formula, space group, case, method, remark, result
ordered W0.25Mo0.75, Cm, -, DFT-r2SCAN, -, DOS at E_F 0.47 per eV per atom
Al2Pd8Te, C2/m, -, DFT-r2SCAN, -, principal EFG component V_zz at the Al site 0.62 ×10²¹ V/m²; asymmetry parameter η of the Al EFG tensor 0.21; abs(C_Q) for Al 2.20 MHz; highest pure quadrupole resonance frequency of aluminum 0.654 MHz; principal EFG component V_zz at the Te site 6.01 ×10²¹ V/m²; asymmetry parameter η of the Te EFG tensor 0.65
Tl2Pt, I4/mcm, -, DFT-r2SCAN, -, "bare Drude plasma energy 5.00 eV; minimum principal-axis bare plasma energy ħω_p,min 4.25 eV; lowest plasmon frequency 11.18 eV; localised surface plasmon Q factor (−ε_1/ε_2) for 633 nm light 0.82; α_s (opaque sample) 30 %; T_vis of a 10 nm film 26 %"
Fr2Na3I5, C2/m, "Mg substituting for Na (6-fold site), 1 in 9", DFT-HSE06, doubtful: it includes the strain energy of another functional's geometry, substitution energy 2.3 eV
PbNaB5O9, P21/c, Fe-for-Na substitution (Fe_Na), DD-RSH-CAM, further charges may be stable, trap level E_t − E_v (2+/3+) 0.82 eV; trap depth E_c − E_t (2+/3+) 7.03 eV; trap level E_t − E_v (1+/2+) 2.31 eV; trap depth E_c − E_t (1+/2+) 5.53 eV; trap level E_t − E_v (0/1+) 6.18 eV; trap depth E_c − E_t (0/1+) 1.67 eV
BaSO4, Pnma, "(210) surface plane, O-terminated, with O and BaSO2 beneath, from the bulk band edges", DFT-r2SCAN, -, surface EA 0.7 eV
IrRuV2, Amm2, -, DFT-r2SCAN, -, Fermi-level DOS projected onto V 3d orbitals (per eV per V atom) 0.73; Fermi-level DOS projected onto Ru 4d orbitals (per eV per Ru atom) 0.38; Fermi-level DOS projected onto Ir 5d orbitals (per eV per Ir atom) 0.20
Zn2HgS3, Imm2, -, DFT-HSE06, -, theoretical band-gap energy 2.0 eV